Task: estimate the r2SCAN+rVV10 result for Rb₂CuMgCl₅ (Cmc2₁).
Answer: splitting of the top two valence bands 0.00 eV

Task: estimate the r²SCAN result for orthorhombic scandium tungstate.
Answer: splitting of the top two valence bands 0.00 eV

Task: estimate the r2SCAN+rVV10 result for CsBi₂Cl₇ (Cmmm).
Answer: splitting of the top two valence bands 0.34 eV

Task: estimate the r²SCAN result for ZnGa₂SiAs₄ (I4̄2m).
Answer: splitting of the top two valence bands 0.00 eV

Q: What does r²SCAN give for Zn₂SnS₄ (I4̄2m)?
A: The splitting of the top two valence bands is 0.00 eV.

Q: What does r2SCAN+rVV10 give for Na₂Sc₂HfSe₆ (C2/m)?
A: The splitting of the top two valence bands is 0.00 eV.

Q: What does r2SCAN+rVV10 give for NbI₅ (niobium pentaiodide) (P1̄)?
A: The splitting of the top two valence bands is 0.01 eV.

Task: estimate the r2SCAN+rVV10 result for Rb₄TlLa₃S₈ (R3̄m).
Answer: splitting of the top two valence bands 0.00 eV